{"compound": "GdNi2P2", "space_group": "I4/mmm", "method": "r2SCAN", "mean Bader basin volume V_Bader of Gd [Å^3]": 15.6, "mean Bader basin volume V_Bader of Ni [Å^3]": 11.4, "mean Bader basin volume V_Bader of P [Å^3]": 16.1}
{"compound": "Ca8Pt3Au2", "space_group": "Cmmm", "method": "r2SCAN", "mean Bader basin volume V_Bader of Ca [Å^3]": 16.0, "mean Bader basin volume V_Bader of Pt [Å^3]": 40.8, "mean Bader basin volume V_Bader of Au [Å^3]": 50.6}
{"compound": "La3Ni3Ru", "space_group": "C2/m", "method": "r2SCAN", "mean Bader basin volume V_Bader of La [Å^3]": 23.5, "mean Bader basin volume V_Bader of Ni [Å^3]": 19.8, "mean Bader basin volume V_Bader of Ru [Å^3]": 22.9}
{"compound": "corundum-type Mg4Nb2O9", "method": "r2SCAN", "mean Bader basin volume V_Bader of Mg [Å^3]": 4.7, "mean Bader basin volume V_Bader of Nb [Å^3]": 9.1, "mean Bader basin volume V_Bader of O [Å^3]": 13.8}
{"compound": "Sr2AgCl6", "space_group": "P21/c", "method": "r2SCAN+rVV10", "mean Bader basin volume V_Bader of Ag [Å^3]": 16.1, "mean Bader basin volume V_Bader of Sr [Å^3]": 18.3, "mean Bader basin volume V_Bader of Cl [Å^3]": 29.1}
{"compound": "Mg8Au2Ga", "space_group": "C2/m", "method": "r2SCAN", "mean Bader basin volume V_Bader of Mg [Å^3]": 7.9, "mean Bader basin volume V_Bader of Au [Å^3]": 52.9, "mean Bader basin volume V_Bader of Ga [Å^3]": 49.6}
{"compound": "Ba3InB9O18", "space_group": "P63/m", "method": "r2SCAN", "mean Bader basin volume V_Bader of Ba [Å^3]": 24.3, "mean Bader basin volume V_Bader of In [Å^3]": 11.4, "mean Bader basin volume V_Bader of B [Å^3]": 1.5, "mean Bader basin volume V_Bader of O [Å^3]": 15.0}
{"compound": "CaSc2Ru", "space_group": "P4/mmm", "method": "r2SCAN", "mean Bader basin volume V_Bader of Ca [Å^3]": 19.5, "mean Bader basin volume V_Bader of Sc [Å^3]": 20.0, "mean Bader basin volume V_Bader of Ru [Å^3]": 32.8}
{"compound": "Zr8Ni3Au", "space_group": "C222", "method": "r2SCAN", "mean Bader basin volume V_Bader of Zr [Å^3]": 18.6, "mean Bader basin volume V_Bader of Ni [Å^3]": 18.2, "mean Bader basin volume V_Bader of Au [Å^3]": 24.7}
{"compound": "Ba3RhZn2", "space_group": "Pnma", "method": "r2SCAN", "mean Bader basin volume V_Bader of Ba [Å^3]": 35.0, "mean Bader basin volume V_Bader of Rh [Å^3]": 30.4, "mean Bader basin volume V_Bader of Zn [Å^3]": 35.2}
{"compound": "MgIn2HfO6", "space_group": "R3", "method": "r2SCAN", "mean Bader basin volume V_Bader of Mg [Å^3]": 4.8, "mean Bader basin volume V_Bader of In [Å^3]": 12.0, "mean Bader basin volume V_Bader of Hf [Å^3]": 10.0, "mean Bader basin volume V_Bader of O [Å^3]": 13.7}
{"compound": "ScTi3S6", "space_group": "P-1", "method": "r2SCAN", "mean Bader basin volume V_Bader of Sc [Å^3]": 10.2, "mean Bader basin volume V_Bader of Ti [Å^3]": 9.4, "mean Bader basin volume V_Bader of S [Å^3]": 25.6}
{"compound": "Na3Y2PuSe6", "space_group": "C2/m", "method": "r2SCAN+rVV10", "mean Bader basin volume V_Bader of Na [Å^3]": 9.5, "mean Bader basin volume V_Bader of Y [Å^3]": 15.2, "mean Bader basin volume V_Bader of Pu [Å^3]": 21.3, "mean Bader basin volume V_Bader of Se [Å^3]": 37.8}
{"compound": "InW3Te3", "space_group": "P63/m", "method": "r2SCAN+rVV10", "mean Bader basin volume V_Bader of In [Å^3]": 28.2, "mean Bader basin volume V_Bader of W [Å^3]": 15.8, "mean Bader basin volume V_Bader of Te [Å^3]": 34.6}
{"compound": "Sc6RhAs2", "space_group": "P-62m", "method": "r2SCAN", "mean Bader basin volume V_Bader of Sc [Å^3]": 13.3, "mean Bader basin volume V_Bader of Rh [Å^3]": 37.2, "mean Bader basin volume V_Bader of As [Å^3]": 32.4}
{"compound": "Sc4CS", "space_group": "Imma", "method": "r2SCAN", "mean Bader basin volume V_Bader of Sc [Å^3]": 16.6, "mean Bader basin volume V_Bader of C [Å^3]": 24.6, "mean Bader basin volume V_Bader of S [Å^3]": 25.4}